Within r2SCAN+U, CuCrAsO6 [P42nm] is found to have a shear modulus of 88.7 GPa, a Young's modulus of 235 GPa, a Poisson coefficient of 0.33, a ρ of 5.64 g/cm3, a B of 222 GPa and a universal elastic anisotropy index of 2.1.
Within r2SCAN, tetragonal Y2InGa2P5 [I4mm] is found to have an enthalpy of formation of -0.7 eV atom⁻¹.
Within r2SCAN, monoclinic ZnSnO2 [C2/m] (at 300 K) is found to have a median free path ℓ of the phonons that carry heat of 8.3 nm, a median group speed of heat-conducting phonon modes of 1.8 km s⁻¹ and a τ_median of heat-conducting phonons of 4.4 ps.
monoclinic Ba6CoNi2Ge3 [Cm] was studied in HSE06 (remark: doubtful), where its volume per atom equals 38 Å³ per atom.
hexagonal MnScO3 (at 600 K) was studied in r2SCAN+U, where its phonon frequency below which 50% of the heat is carried equals 89 cm-1 and its phonon frequency below which 90% of the heat is carried equals 228 cm-1.
orthorhombic La2Rh3Au4 [Fmmm] was studied in r2SCAN (remark: elastically unstable), where its ρ equals 13 g/cm3.
HfZrO4 [Cmmm] (at 600 K) was studied in r2SCAN, where its percentage ratio of third-order to harmonic forces under classical thermal sampling equals 19, its four-phonon share of heat-carrying phonon scattering in per cent equals 11 and its 100 × κC/(κP + κC) equals 5.
YbB2O4 [Pbcn] (at 300 K) was studied in r2SCAN, where its median vg (heat carriers, highest-κ direction) equals 4.4 km s⁻¹.
Within r2SCAN, Cu2SiSe2S [Cmc21] is found to have a maximum Pockels coefficient r_max of 2.08 pm/V, a maximum electro-optic figure of merit n³r of 59.1 pm/V and a maximum n³r/ε with ε along the applied field of 5.55 pm/V.
AcRuIrSi2 [I-4m2] was studied in HSE06, where its calculated Eg equals 0.0 eV.
Within r2SCAN+rVV10, rock-salt CeP is found to have a DOS at EF of 1.22 per eV per atom.
KCu2H3P2O8F2 [C2/m] was studied in r2SCAN+U, where its distance to the convex hull equals 2 meV atom⁻¹ and its ρ equals 3.32 g/cm3.
Within r2SCAN shifted to the HSE06 gap, orthorhombic RbMgAlS3 [Cmcm] is found to have a n(0) of 1.99, an optical dielectric constant of 3.95, an index of refraction n for 589 nm light of 2.04, a zero-frequency electronic birefringence Δn(0) of 0.052, a Δn at 589 nm of 0.059 and an Abbe number of 26.
Within HSE06, orthorhombic Ga3P2As [Imm2] (on the lattice of Al3P2As) (remark: doubtful: the k-points may have missed a band edge, or a crossing of bands) is found to have a calculated Eg of 2.2 eV.
A substitutional O impurity at the Sb site (O(Sb)) in tetragonal Al2BiSb [I-42d] was studied in r2SCAN+rVV10 with HSE06 band edges, where its E_ZPL (electron capture, initial charge +1) equals 0.72 eV, its reorganization energy for electron capture by the q = +1 defect equals 0.29 eV, its average phonon energy for electron capture in charge state +1 equals 17 meV, its lower bound on the electron–phonon coupling strength (Huang–Rhys S) for electron capture at defect charge +1 equals 17.1, its configuration-coordinate crossing-point barrier for electron capture by the +1 charge state equals 0.15 eV and its peak photon energy emitted if electron capture by the +1 charge state is radiative equals 0.42 eV.
Within r2SCAN, a (010)-oriented surface of orthorhombic BaCu(PO4)F [P212121] (terminated by half a plane of O over half a plane of O, Cu, O, P, F, BaO, BaO, F, P, O, Cu, 2 O, 2 O and Cu) is found to have a change in distance of the outermost O atoms from the slab midplane on relaxation of -0.41 Å.
Within r2SCAN with HSE06 band edges, a La-on-Ca antisite (La(Ca)) in rhombohedral Ca2LaNbO6 [R3] (site 3a at 0 0 0) (remark: further charges may be stable) is found to have a donor level (0/+) above Ev of 4.43 eV.
tetragonal CuInV4S8 [I-4m2] was studied in r2SCAN, where its occupation n_3d per Cu atom equals 9.7, its copper 3d band centre (filled states only, valence band top at zero) equals -2.15 eV, its occupation n_5s per In atom equals 0.9, its indium 5s band centre (filled states only, valence band top at zero) equals -7.36 eV, its occupation n_5p per In atom equals 1.5 and its occupation n_3d per V atom equals 3.7.
Within LDA, SrHfS3 [R-3] is found to have an average electron effective mass of 0.86 m₀.
Within r2SCAN, tetragonal MgNb2Ir2 [P4/mbm] is found to have an interband contribution to ε2 at 3 eV of 18 and an interband contribution to ε2 at 5 eV of 15.
A neutral vacant Ga site (Va(Ga)) (next to 2 As and 2 Sb) in orthorhombic In2Ga2AsSb3 [Amm2] (32-atom cell, from the pure elements) was studied in PBEsol, where its E_f equals 2.1 eV.
Within M06-2X, Al5P2As2Sb [Imm2] (at 2 GPa) is found to have a calculated Eg of 3.6 eV.
Within HSE06, the complex formed by a substitutional C impurity at the Si site and a substitutional P impurity at the Ge site (C(Si)–P(Ge)) in zinc-blende SiGe [F-43m] (an ordered alloy) (remark: C_Si–P_Ge(0) can rearrange into a lower defect) is found to have a total magnetic moment in charge state 0 of 1 μ_B.
The (100) surface of Ti2In5 [P4/mbm] (ending in half a plane of In over In and Ti) was studied in r2SCAN, where its change in distance of the outermost In atoms from the slab midplane on relaxation equals 0.12 Å.